DFT results

formula	symmetry	theory	result
TaGdB3	No. 11	PBE	unit cell volume 124.8 Å³; number of atoms in the cell 10
A15 Nb3Sn	Pm-3n	PBEsol	unit cell volume (8 atoms) 145.4 Å³
PtCu8	I4/mmm	EAM (force field)	unit cell volume (Z = 2) 210.1 Å³; volume per atom 11.67 Å³
Cd6Se3STe2	No. 5	BEEF-vdW	unit-cell volume 767.4 Å³; number of formula units Z 2; volume per atom 31.98 Å³